Simulation summary

Calculations on amorphous Sb24Se76 with r²SCAN+rVV10 (remark: a learned potential made the glass; this method failed its lab check; its conductivities tend to be low) yield a Allen-Feldman thermal conductivity (600 K) of 0.143 W/(m K). Calculations on Si0.82Al0.18O0.47N0.96 glass with r²SCAN+rVV10 (remark: a learned potential made the glass; this method failed its lab check; its conductivities tend to be low) yield a Allen-Feldman thermal conductivity (100 K) of 0.493 W/(m K), a Allen-Feldman thermal conductivity (150 K) of 0.797 W/(m K), a Allen-Feldman thermal conductivity (200 K) of 1.03 W/(m K), a Allen-Feldman thermal conductivity (250 K) of 1.21 W/(m K), a Allen-Feldman thermal conductivity (400 K) of 1.51 W/(m K) and a Allen-Feldman thermal conductivity (500 K) of 1.62 W/(m K). Calculations on amorphous Si89P11 oxide with r²SCAN+rVV10 (remark: a learned potential made the glass; this method failed its lab check; its conductivities tend to be low) yield a Allen-Feldman thermal conductivity (100 K) of 0.457 W/(m K), a Allen-Feldman thermal conductivity (150 K) of 0.637 W/(m K), a Allen-Feldman thermal conductivity (200 K) of 0.764 W/(m K), a Allen-Feldman thermal conductivity (250 K) of 0.856 W/(m K), a Allen-Feldman thermal conductivity (400 K) of 1.02 W/(m K) and a Allen-Feldman thermal conductivity (500 K) of 1.09 W/(m K). With r²SCAN+rVV10, we obtain for Si44Te56 glass (at.%) (remark: a learned potential made the glass; this method failed its lab check; its conductivities tend to be low) a Allen-Feldman thermal conductivity (600 K) of 0.132 W/(m K).